Calculations on Ba5Yb8Zn4O21 [I4/m, tetragonal] with r²SCAN yield a total magnetic moment per atom of 0.0 μB per atom.
With r2SCAN+rVV10, we obtain for LiMgCl3 [R3c, rhombohedral] a total magnetic moment per atom of 0.0 μB per atom.
Calculations on Fe3Ni [P63/mmc, hexagonal] (pressurized to 8 GPa) with MS0 yield a total magnetic moment per atom of 2.1 μB per atom.
With r2SCAN+U, we obtain for FeScIn2O6 [R3, rhombohedral] a total magnetic moment per atom of 0.0 μB per atom.
With LDA, we obtain for the (100) surface of Pu2Rh2In [P4/mbm] (3.7 Å film) a total magnetic moment per atom of 2.1 μB per atom.
Calculations on Eu4Re6O19 [I23, cubic] with r²SCAN yield a total magnetic moment per atom of 0.9 μB per atom.
Calculations on URh2Si2 [Fmmm] with PBEsol+SOC yield a total magnetic moment per atom of 0.0 μB per atom.
Calculations on GaNb4S8 [F-43m, cubic] with PBE0 yield a total magnetic moment per atom of 0.0 μB per atom.
With r2SCAN+rVV10, we obtain for RaMn2As2 [I4/mmm, tetragonal] a total magnetic moment per atom of 0.0 μB per atom.
Calculations on ScIrFeB2 [I-4m2, tetragonal] with r2SCAN+rVV10 yield a total magnetic moment per atom of 0.5 μB per atom.
With r²SCAN, we obtain for sodium sulfocyanate [Pnma, orthorhombic] a total magnetic moment per atom of 0.0 μB per atom.
With r²SCAN, we obtain for Mn3Al2Ge [Cmmm, orthorhombic] a total magnetic moment per atom of 0.0 μB per atom.